HSEsol predicts that Nb2O4Sr (space group Pbcm, no. 57) has a theoretical band gap of 1.83 eV.
hybrid DFT (HSE06) gives CsRbCu4F12 (space group I-4m2) a theoretical band gap of 0.22 eV.
r2SCAN+U gives Ni2SiO4 (space group Pnma) a theoretical band gap of 3.88 eV.
hybrid DFT (HSE06) predicts that CuPbSm (space group P63/mmc, no. 194) (remark: 4f levels left out) has a theoretical band gap of 0.00 eV.
r2SCAN+rVV10 gives Ag4AlS8Y3 (space group C2/m, no. 12) a theoretical band gap of 1.02 eV.
hybrid DFT (HSE06) gives CrH5Rb2 (space group P4/mmm, no. 123) a theoretical band gap of 3.89 eV.
optB88-vdW predicts that B4Co2Ta (space group Immm, no. 71) has a theoretical band gap of 0.00 eV.
hybrid DFT (HSE06) predicts that Fe2GeO5 (space group P42/mbc, no. 135) has a theoretical band gap of 3.62 eV.
LAK gives Ca2O6PtTi (space group I4/m, no. 87) a theoretical band gap of 1.47 eV.
hybrid DFT (HSE06) predicts that CoIr3 (space group Pmm2, no. 25) has a theoretical band gap of 0.00 eV.
r2SCAN+rVV10 gives LiYPaS4 (space group Imma) a theoretical band gap of 0.32 eV.
hybrid DFT (HSE06) gives Ag2VO2(PO4) (SVPO) (space group C2/m, no. 12) a theoretical band gap of 3.21 eV.
GW (G0W0@r2SCAN) predicts that CuAu-ordered InAlAs2 (space group P-4m2) has a theoretical band gap of 1.72 eV.
r2SCAN0 predicts that B6BrK3O10 (space group R3m, no. 160) has a theoretical band gap of 7.77 eV.
hybrid DFT (HSE06) predicts that CuO8Sb2Zn2 (space group C2/m, no. 12) has a theoretical band gap of 2.58 eV.
hybrid DFT (HSE06) gives Ba2S6TiU (space group C2/m, no. 12) a theoretical band gap of 0.83 eV.